DFT results

triclinic Li2Fe4S7 in P1 / DFT-PBEsol / V/N: 18.4 Å^3/atom